We ran HSE06 hybrid DFT on the (11-20) face of Sc2SbSe (P-6m2) (film 5.9 angstroms in thickness) and found that its density of electronic states g(E) within roughly 0.2 eV on either side of the Fermi level is 0.340 states/eV per atom.